compound  space group  system  theory  remark  result
Ca2Co2AlC  Immm  -  r²SCAN  -  EFG tensor eigenvalue V_zz for Ca 2.54 ×10²¹ V/m²; asymmetry parameter of the electric field gradient at Ca 0.65; Ca quadrupolar coupling magnitude 2.51 MHz; highest Ca NQR frequency 0.513 MHz; EFG tensor eigenvalue V_zz for Co 4.05 ×10²¹ V/m²; asymmetry parameter of the electric field gradient at Co 0.95
GeSe₂  P6₃mc, No. 186  -4.5% biaxial strain parallel to (0001)  vdW-DF-cx  without LO-TO splitting  ω_max(Γ) 258 1/cm
cubic Dy₂O₃  -  Wᵢ center  DD-RSH-CAM  further charges may be stable; 4f levels left out  (3+/2+) thermodynamic transition level above the valence band edge 4.26 eV; (3+/2+) thermodynamic transition level below the conduction band edge 2.65 eV; (2+/+) thermodynamic transition level above the valence band edge 4.48 eV; (2+/+) thermodynamic transition level below the conduction band edge 2.43 eV; (+/0) thermodynamic transition level above the valence band edge 5.35 eV; (+/0) thermodynamic transition level below the conduction band edge 1.56 eV
olivine-type Ca₂SiS₄  -  Li_Ca center, 4a position (0, 0, 0), optimal growth conditions for forming this defect  r2SCAN with HSE06 band edges  -  defect formation energy E^f for a mid-gap Fermi level -0.04 eV